RbCuZnS2 [Cmme] / PBEsol / volume of the unit cell: 448.7 Å³ / number of formula units Z: 4 / volume per atom: 22.44 Å³
CaNiSb [Pnma] / r2SCAN / unit cell volume (Z = 4): 247.1 Å³
RbPt2S3 [P-3m1] / r2SCAN / volume of the conventional unit cell (12 atoms): 296.3 Å³ / volume per atom: 24.69 Å³
NaAgLiSb [P63mc] / vdW-DF3-opt1 / volume of the unit cell (Z = 2): 171.8 Å³ / volume per atom: 21.48 Å³
SnO2 [P6222] / MACE-MPA-0 (machine-learned potential) / unit cell volume: 206.6 Å³ / number of formula units Z: 3
Sn7S2SeTe4 [R3m] / SevenNet-l3i5 (machine-learned potential) / unit cell volume (hexagonal axes): 1258 Å³ / number of formula units Z: 3
Sc2NH2 [P-3m1] / r2SCAN / unit-cell volume (5 atoms): 49.10 Å³ / volume per atom: 9.820 Å³
La3ZnGa2 [P4/mmm] / LDA / unit cell volume (Z = 1): 150.5 Å³
FePtSi2 [P21/c] / r2SCAN / volume of the unit cell (Z = 4): 212.8 Å³
HfBeAs [P-6m2] / r2SCAN+rVV10 / unit-cell volume (3 atoms): 43.74 Å³
Ga2Al5As7 [R3m] / r2SCAN / unit cell volume (hexagonal axes, Z = 3): 959.0 Å³ / volume per atom: 22.83 Å³
ZrSi4C5 [P3m1] / GFN1-xTB (tight binding) / cell volume V: 123.7 Å³ / number of atoms in the cell: 10
SnBr2 [C2/m] / r2SCAN+rVV10 / unit cell volume: 561.8 Å³ / number of atoms in the cell: 18
Al2Cu [Immm] / rVV10 / conventional cell volume (Z = 2): 88.47 Å³
MgMn5O6 [P21] / r2SCANh / conventional cell volume: 307.4 Å³ / number of atoms in the cell: 24
NbWB [Cmcm] / PET-MAD-S 1.6 (machine-learned potential) / unit cell volume (Z = 4): 155.3 Å³
Ba5RhAg2O [Cmc21] / r2SCAN / cell volume (Z = 4): 1301 Å³
W8Co [I4/mmm] / r2SCAN / conventional cell volume (18 atoms): 279.8 Å³ / volume per atom: 15.55 Å³
Zn4PS2Br [I-42m] / HSE06 / cell volume V (Z = 2): 347.4 Å³ / volume per atom: 21.71 Å³
PuPtGeH [P-6m2] / r2SCAN / conventional cell volume (4 atoms): 63.88 Å³
ZrSnO4 [I41/a] / HSE06 / unit cell volume: 272.6 Å³ / number of formula units Z: 4
SrNiSn2Ge [I4mm] / r2SCAN / unit cell volume: 226.0 Å³ / number of atoms in the cell: 10
TiAu2Al [Fm-3m] / PET-OMAD-S (machine-learned potential) / unit cell volume (Z = 4): 258.8 Å³
Y2Zn3Ge [Pmm2] / r2SCAN / volume of the unit cell: 121.9 Å³ / number of formula units Z: 1
ZnSiTe3 [R3c] / WC / unit cell volume (hexagonal axes): 776.3 Å³ / number of formula units Z: 6
YSc2Rh3Ni6 [C2/m] / PBEsol / volume of the unit cell: 324.1 Å³ / number of formula units Z: 2
Ca4AlGa3Si4H4 [P3m1] / MACE-MPA-0 (machine-learned potential) / unit cell volume: 271.6 Å³ / number of formula units Z: 1 / volume per atom: 16.97 Å³
ordered Ba0.5Sr0.5O [R-3m] / HSE06 / volume of the unit cell (hexagonal axes, 12 atoms): 229.0 Å³
Na2Cd3F8 [R-3m] / r2SCAN / conventional cell volume (hexagonal axes): 615.4 Å³ / number of atoms in the cell: 39
Cu2SbTe3 [Cc] / r2SCAN / unit cell volume: 691.9 Å³ / number of atoms in the cell: 24
GaAl5As6 [Pmm2] / RPBE / unit-cell volume (Z = 1): 290.4 Å³
LuU2N3 [I4/mmm] / r2SCAN / unit cell volume: 510.1 Å³ / number of atoms in the cell: 36